| Crystal | Symmetry | Functional | Result |
|---|---|---|---|
| Y2PdMn3Ga4 | P-4m2 | DFT (PBEsol) | elastic constant C13 88.09 GPa; elastic constant C33 137.8 GPa; elastic constant C44 46.05 GPa; maximum local spin moment 3.255 μB; isotropic Poisson ratio (VRH) 0.349; isotropic aggregate VP 4.471 km/s |
| CaS2 | I4/mcm | DFT-LDA | elastic constant C13 31.09 GPa; elastic constant C33 115.3 GPa; elastic constant C44 40.04 GPa; isotropic Poisson ratio (VRH) 0.244; isotropic aggregate VP 6.538 km/s; isotropic aggregate VS 3.803 km/s |
| NaIBr2 | P63/mmc | HISS | elastic constant C13 11.77 GPa; elastic constant C33 52.60 GPa; elastic constant C44 0.41 GPa; isotropic Poisson ratio (VRH) 0.407 |
| SrAg2Se2 | P-3m1 | DFT (PBEsol) | elastic constant C13 39.43 GPa; elastic constant C33 86.31 GPa; elastic constant C44 10.18 GPa; isotropic Poisson ratio (VRH) 0.363; isotropic aggregate VP 3.518 km/s; isotropic aggregate VS 1.629 km/s |
| HgZn3Se4 | P-4m2 | DFT (PBEsol) | elastic constant C13 52.27 GPa; elastic constant C33 83.39 GPa; elastic constant C44 33.33 GPa; isotropic Poisson ratio (VRH) 0.327; isotropic aggregate VP 3.901 km/s; isotropic aggregate VS 1.976 km/s |
| LaH2Br | R-3m | DFT-LDA | elastic constant C13 12.21 GPa; elastic constant C33 43.59 GPa; elastic constant C44 10.98 GPa; isotropic Poisson ratio (VRH) 0.256 |
| LiZnAsO4 | I-4 | DFT (PBEsol) | elastic constant C13 53.87 GPa; elastic constant C33 74.33 GPa; elastic constant C44 34.98 GPa; isotropic Poisson ratio (VRH) 0.336; isotropic aggregate VP 4.716 km/s; isotropic aggregate VS 2.345 km/s |